Calculated properties

## La3Cu2Au3 (space group Cmcm)
DFT (r2SCAN) results
width of the photon-energy range with hyperbolic dispersion: 0.00 eV
average interband contribution to Im(ε) in the 800–2500 nm range: 48

## HfTa4Mo (space group C2/m)
DFT (r2SCAN) results
width of the photon-energy range with hyperbolic dispersion: 0.00 eV
average interband contribution to Im(ε) in the 800–2500 nm range: 35